Task: estimate the DFT-r2SCAN result for SrMgZnIn2 [I-4m2, No. 119].
Answer: field gradient Vzz (In) -1.97 ×10²¹ V/m², field gradient's asymmetry (In) 0.90, quadrupole coupling size (In) 36.8 MHz and highest NQR line (In) 5.72 MHz

Task: estimate the DFT-r2SCAN result for Fe2MnGe [F-43m, No. 216].
Answer: site moments (Mn) 3.37 μB and site moments (Ge) -0.06 μB

Q: What does MS-PBEl give for GaAl2N3 [P-3m1, No. 164] (at p = 2 GPa)?
A: The volume is 8.7 Å³/atom.

Q: What does DFT-r2SCAN give for TiTaNi4 [P4/mmm, No. 123]?
A: The permittivity at 633 nm (ε1) is 20 and the permittivity at 633 nm (ε2) is 16.